First-principles data

NaAg2ZnBr6 [C2/c] was studied in r2SCAN+rVV10, where its V/N equals 27.6 A^3/atom.
RbBeF3 [P2_12_12_1] was studied in DFT-r2SCAN, where its n(Rb 4p) per atom summed over filled states equals 6.0, its mean energy of the filled rubidium 4p states measured from the valence band edge equals -6.40 eV, its n(F 2p) per atom summed over filled states equals 5.7 and its mean energy of the filled fluorine 2p states measured from the valence band edge equals -1.30 eV.
Rh2CrIn [I4/mmm] was studied in DFT-r2SCAN, where its net magnetic moment μ equals 0.00 Bohr magnetons per atom.
a film of hexagonal AgCoO2(0001) on rhombohedral InF3(01-12) was studied in r2SCAN+rVV10, where its minimum distance across the interface d_min equals 2.29 angstrom.
Sr9As4S15 [R3m] was studied in r2SCAN+rVV10 and r2SCAN, where its C11 equals 74.5 GPa, its C12 equals 27.1 GPa, its C13 equals 26.9 GPa, its C33 equals 69.3 GPa, its C44 equals 23.9 GPa and its C14 equals -5.7 GPa.
A Ba vacancy (VBa) in double perovskite barium indium tantalate was studied in r2SCAN with HSE06 band edges (remark: further charges may be stable), where its full width at half maximum of the emission band at 300 K for electron capture at charge -1 equals 0.63 eV.
NbRh2Au [P4/mmm] was studied in DFT-r2SCAN, where its closest Nb–Rh contact distance equals 2.75 angstrom and its closest Rh–Au contact distance equals 2.75 angstrom.
A Hf atom occupying an Y lattice site (HfY) in Y3Al5O12 garnet was studied in DFT-HSE06 (remark: further charges may be stable), where its full width at half maximum of the emission band at 300 K for hole capture at charge 0 equals 0.65 eV.